Calculated properties

[HSE06@PBE] Te6O11Br2 in Cmcm, No. 63: calculated minimum vertical band gap = 3.648 eV